Computed values

r²SCAN+U gives MnCrGeO6 in P4_2nm, tetragonal a shear modulus μ of 126 GPa, a Young's modulus of elasticity of 325 GPa, a Poisson ratio of 0.29, a mass density of 5.44 g/cm3, a bulk modulus −V(∂P/∂V) of 250 GPa and a universal elastic anisotropy index of 1.4.

DFT-HSE06 gives neutral V_Co in Ti5Co in P6_3/mmc, hexagonal (cell size N_atoms = 36) (remark: doubtful: the average over energy may be far from the value at the Fermi level itself, and can even change the other way) a density of electronic states g(E) within roughly 0.4 eV on either side of the Fermi level of 0.869 states/eV per atom.